Computed values

At the PBEsol level, Li4BN2Cl (space group #123) shows a unit-cell volume (Z = 1) of 136.9 Å³ and a volume per atom of 17.11 Å³.
At the PBEsol level, ErHfC4 (space group #47) shows a volume of the conventional unit cell of 60.24 Å³ and a number of atoms in the cell of 6.